At the r²SCAN+rVV10 level, orthorhombic RuSb$_2$(110) on tetragonal InGaP$_2$(112) [zincblende (110)] shows an interfacial work of separation of 0.915 J m-2, a shortest nearest-neighbor distance across the interface of 2.49 Å and a dipole-induced potential shift at the interface of -0.430 eV. At the r2SCAN level, ordered Hf$_{0.5}$Zr$_{0.5}$Si (P4/mmm) shows a N(E) within ~0.2 eV of E$_F$ of 0.218 states/eV per atom and an average electron speed at the Fermi level of 4.144 10⁵ m/s. At the r2SCAN level, Ti$_8$Bi$_2$Sb (C2/m) shows a DOS at the Fermi level (SOC included) of 0.44 per eV per atom. According to r²SCAN+U, Dy2NiPtO6 (P21/c) (remark: 4f moments left out) has a maximum local magnetic moment of 1.66 μB, a net magnetization of 0.20 T and an E(lowest non-FM order) − E(FM) of 1 meV per magnetic atom. According to r²SCAN+rVV10, trigonal SrMg$_2$Bi$_2$(10-11) on TiO$_2$(100) [P4$_2$/mnm] has an interfacial work of separation of 0.773 J m-2, a shortest nearest-neighbor distance across the interface of 1.98 Å and a dipole-induced potential shift at the interface of -1.47 eV. At the r²SCAN+rVV10 shifted to the HSE06 gap level, LiH$_2$I (Cmcm) shows an energy at which direct absorption first reaches 1 per micrometre of 6.32 eV, a calculated energy difference ΔE (absorption onset minus band gap) of 0.24 eV, an energy at which direct absorption first reaches 10 per micrometre of 6.45 eV, an absorption coefficient at 589 nm from direct transitions of 0.00 per μm and a limiting efficiency of a 0.5-micrometre-thick solar cell based on the direct absorption spectrum of 0.0 %. At the HSE06 level, As segregated on the Si site at the C49-TiSi$_2$(010)/Si(001) contact interface (1.69 x 10^14 cm^-2) (remark: the contact is strongly strained; the reference site may not be converged; an idealized interface; the same calculation in r2SCAN failed its lab check) shows an impurity energy at the interface relative to the Si interior of -1.49 eV, a segregation energy referenced to the C49-TiSi$_2$ interior (negative favours the interface) of -1.39 eV and an E$_{bulk}$(impurity in C49-TiSi$_2$) − E$_{bulk}$(impurity in Si) of -0.10 eV. According to r2SCAN, the (210) surface of Ta6FeIr (Pm-3) has a γ$_{surf}$ of 2.99 J m-2. At the r2SCAN level, CaMn$_2$GeN$_4$ (Pc) shows a net spin moment of 0.00 Bohr magnetons per atom. According to HSE06+BSE, SrSc$_2$O$_4$ (Ama2) has a lowest direct exciton binding energy of 0.715 eV and a refractive index n at 589 nm with electron-hole interaction of 1.883. According to HSE06 + spin-orbit coupling, mobile electrons in BaY$_2$PdO$_5$ (P4/mbm) has a Seebeck coefficient S at T = 300 K and doping concentration 1e+18 cm⁻³ of -739 uV/K, a Seebeck coefficient S at T = 300 K and doping concentration 1e+19 cm⁻³ of -540 uV/K, a Seebeck coefficient S at T = 300 K and doping concentration 1e+20 cm⁻³ of -343 uV/K and a Seebeck coefficient S at T = 300 K and doping concentration 1e+21 cm⁻³ of -151 uV/K. According to r²SCAN+rVV10 with dielectric-dependent hybrid r²SCAN band edges, tetragonal CdZnTe$_2$(112) [zincblende (110)]/zinc-blende ZnTe(110) (remark: not checked against measurements) has a band offset VBM(CdZnTe$_2$) − VBM(ZnTe) of 0.01 eV and a band offset CBM(CdZnTe$_2$) − CBM(ZnTe) of -0.48 eV.